Simulation summary

LiSrGaN₂ (space group C2/m), T = 300 K | DFT-r2SCAN | cutoff frequency for 50% of the phonon heat transport: 50 1/cm | cutoff frequency for 90% of the phonon heat transport: 150 1/cm
CuAlGeSe₄ (space group I4̄), T = 300 K | DFT-r2SCAN | cutoff frequency for 50% of the phonon heat transport: 39 1/cm | cutoff frequency for 90% of the phonon heat transport: 61 1/cm
tetragonal inverse spinel Zn₂GeO₄, T = 300 K | DFT-r2SCAN | cutoff frequency for 50% of the phonon heat transport: 57 1/cm | cutoff frequency for 90% of the phonon heat transport: 101 1/cm
InAlS3 (space group Cmc21), at 600 K | r2SCAN+rVV10 | cutoff frequency for 50% of the phonon heat transport: 59 1/cm | cutoff frequency for 90% of the phonon heat transport: 133 1/cm
Mg2SnSiAs4 (space group I-4), at 300 K | r2SCAN+rVV10 | cutoff frequency for 50% of the phonon heat transport: 38 1/cm | cutoff frequency for 90% of the phonon heat transport: 96 1/cm
FeVSe₂ (space group P4̄m2), T = 600 K | r2SCAN+rVV10 | cutoff frequency for 50% of the phonon heat transport: 48 1/cm | cutoff frequency for 90% of the phonon heat transport: 119 1/cm
SrLaMnTaO6 (space group Pc), at 300 K | r2SCAN+U | cutoff frequency for 50% of the phonon heat transport: 48 1/cm | cutoff frequency for 90% of the phonon heat transport: 148 1/cm
Ba3PtSe2 (space group Immm), at 300 K | r2SCAN+rVV10 | cutoff frequency for 50% of the phonon heat transport: 41 1/cm | cutoff frequency for 90% of the phonon heat transport: 93 1/cm
Sr₅Au₂O₈ (space group I4/mmm), T = 300 K | DFT-r2SCAN | cutoff frequency for 50% of the phonon heat transport: 51 1/cm | cutoff frequency for 90% of the phonon heat transport: 198 1/cm
Ti₃TaN₄ (space group Pm3̄m), T = 300 K | DFT-r2SCAN | cutoff frequency for 50% of the phonon heat transport: 98 1/cm | cutoff frequency for 90% of the phonon heat transport: 236 1/cm
Sr₃W₂O₉ (space group C2/c), T = 300 K | DFT-r2SCAN | cutoff frequency for 50% of the phonon heat transport: 77 1/cm | cutoff frequency for 90% of the phonon heat transport: 373 1/cm
MnTa₂O₆ (space group P4₂/mnm), T = 300 K | r2SCAN+U | cutoff frequency for 50% of the phonon heat transport: 68 1/cm | cutoff frequency for 90% of the phonon heat transport: 226 1/cm
LiBeAs (space group P4/nmm), T = 300 K | DFT-r2SCAN | cutoff frequency for 50% of the phonon heat transport: 88 1/cm | cutoff frequency for 90% of the phonon heat transport: 162 1/cm
BaSrMgS₃ (space group Pnma), T = 300 K | r2SCAN+rVV10 | cutoff frequency for 50% of the phonon heat transport: 41 1/cm | cutoff frequency for 90% of the phonon heat transport: 148 1/cm
C-type Pr₂O₃, T = 600 K | DFT-r2SCAN | cutoff frequency for 50% of the phonon heat transport: 44 1/cm | cutoff frequency for 90% of the phonon heat transport: 106 1/cm
KCrSe₂ (space group R3̄m), T = 300 K | DFT-r2SCAN | cutoff frequency for 50% of the phonon heat transport: 87 1/cm | cutoff frequency for 90% of the phonon heat transport: 145 1/cm